First-principles data

formula	space group	case	method	result
KPd₂F₅	Pnma	300 K	DFT-r2SCAN	lattice thermal conductivity within one 100 nm grain (a) 0.58 W/(m K); lattice thermal conductivity within one 100 nm grain (b) 1.2 W/(m K); lattice thermal conductivity within one 100 nm grain (c) 1.1 W/(m K)
ZnCr₂O₆	C2/m	-	r2SCAN+U	theoretical least direct gap 1.28 eV
Zn3BeTe4	I-42m	-	DFT-HSE06	electronic permittivity 7.23; refractive index 2.69; birefringence 0.008; reflectance below the gap 0.210; electronic polarisability 34.2 Å³ per formula unit
MAX-phase Hf₂SnN	-	-	DFT-r2SCAN	resistivity times mean free path along worst axis 27.8 ×10⁻¹⁶ Ω m²